Simulation summary

[r2SCAN meta-GGA] BaIn2O4 in Pnma, 300 K: lattice thermal conductivity within one 100 nm grain (a) = 3.2 W/(m K), lattice thermal conductivity within one 100 nm grain (b) = 6.9 W/(m K), lattice thermal conductivity within one 100 nm grain (c) = 2.6 W/(m K)
[r2SCAN meta-GGA] LT-zirconium(IV) molybdate: rms displacement along one axis at 298 K (Zr) = 0.087 Å, rms displacement along one axis at 298 K (Mo) = 0.100 Å, rms displacement along one axis at 298 K (O) = 0.147 Å
[DFT (PBEsol)] NaAcFeH6 in P3m1: bulk modulus = 59 GPa
[r²SCAN+rVV10] Ba4BiAs2 in I-42d: volume = 37.3 Å³/atom
[r2SCAN meta-GGA] indium gallium zinc oxide in P2/m, (Li_Zn + Va_Zn) complex, ordered alloy structure (remark: the host may rearrange around Li_Zn–v_Zn(0)): metastable transition level above valence band (0/-1) = 0.64 eV
[r2SCAN meta-GGA] Re7Pt in P-6m2: net magnetic moment = 0.00 μB/atom
[r2SCAN meta-GGA] LaYO3 in Imma: energy above hull = 53 meV/atom, cohesive energy = 7.04 eV/atom, density = 5.92 g/cm³
[PBE0] beryllium dichloride in Pa-3 (remark: without LO-TO splitting): highest zone-center phonon frequency = 658 cm-1
[r2SCAN meta-GGA] Cr3Si-type V3Ni (110) surface: surface energy = 2.98 J/m2
[r2SCAN meta-GGA] Ca0.75Sr0.25MoO4 in I41/a, substitutionally disordered alloy: mixing energy = 4.7 meV/atom, interaction parameter = 0.149 eV per shared site, density = 4.39 g/cm³, volume above Vegard's law = 0.1 %
[perturbation theory (r²SCAN)] Mg2Sb2Te5 in P-3m1, temperature: 900, bands: hse06, carriers: holes, doping: 19: electronic permittivity, as AMSET was given it = 15.7
[r²SCAN+U+rVV10] TlCdFe2Cl8 in P1: mean Bader basin volume (Tl) = 33.3 Å³, mean Bader basin volume (Cd) = 15.9 Å³, mean Bader basin volume (Fe) = 12.4 Å³, mean Bader basin volume (Cl) = 30.8 Å³
[r²SCAN+rVV10 with HSE06 band edges] Hf3AlN(001) contact to CaMg2Sb2(0001) (remark: this method failed a lab check: a barrier's change between two metals on one substrate): electron barrier = 0.420 eV, hole barrier = 0.755 eV
[r2SCAN meta-GGA] aluminum orthotantalate in I41/a: mean phonon frequency (Al) = 438 cm-1, mean phonon frequency (Ta) = 184 cm-1, mean phonon frequency (O) = 515 cm-1
[r²SCAN + SOC] Ag2PbGeS4 in Ama2 (remark: The undoped crystal's own electrons and holes change the coefficient by 10 μV/K or more up to 10¹⁸ per cm³ at 900 K, and the second set's often at heavier doping and lower temperature too. Those values hang on the gap, and on giving electrons and holes the same relaxation time. r2SCAN usually makes a gap too narrow): undoped carriers of each sign (600 K) = 5.4e+14 per cm³, undoped carriers of each sign (900 K) = 7.6e+16 per cm³
[r2SCAN meta-GGA] PdTaO3(BO3) in P-3: formation energy = -1.99 eV/atom